First-principles data

DFT-r2SCAN run on BeLiSb (No. 216) finished: cell volume V = 219.1 Å³, number of formula units Z = 4